Calculations on chalcopyrite magnesium silicon arsenide with DFT-LDA yield a unit cell volume of 363.3 Å³, a number of formula units Z of 4 and a volume per atom of 22.71 Å³.

With r²SCAN, we obtain for Na2NiGa6Al20O41 in No. 12 a unit-cell volume (140 atoms) of 1379 Å³.

Calculations on MgThN2 in P63/mmc with r²SCAN yield a volume of the unit cell (8 atoms) of 111.8 Å³.

With HSE, we obtain for TiAg2Al in No. 225 a unit-cell volume of 263.9 Å³ and a number of formula units Z of 4.

With GFN1-xTB (tight binding), we obtain for Ga4Al4As7Sb in Pm a cell volume V (16 atoms) of 375.1 Å³.

With MACE-MPA-0 (machine-learned potential), we obtain for La2YLuO6 in Pm a conventional cell volume (Z = 1) of 149.2 Å³.

With PET-OMat-S (machine-learned potential), we obtain for Mg3CdRh4Ge2 in No. 8 a cell volume of 351.0 Å³ and a number of atoms in the cell of 20.

With GGA-PBEsol, we obtain for beta-tin-type indium(III) antimonide in No. 119 a conventional cell volume (Z = 2) of 105.8 Å³ and a volume per atom of 26.45 Å³.

With HISS+SOC, we obtain for La3YSi4 in No. 38 a volume of the conventional unit cell of 394.5 Å³, a number of formula units Z of 2 and a volume per atom of 24.66 Å³.

Calculations on Sn2SSe in R-3m with PET-OMAD-S (machine-learned potential) yield a volume of the unit cell (hexagonal axes) of 299.1 Å³, a number of formula units Z of 3 and a volume per atom of 24.93 Å³.

Calculations on post-perovskite MgGeO3 in Cmcm with HSE yield a volume of the unit cell of 181.3 Å³ and a number of formula units Z of 4.

With GGA-PBEsol, we obtain for Si5Ge in No. 156 a volume of the unit cell of 122.6 Å³ and a number of formula units Z of 1.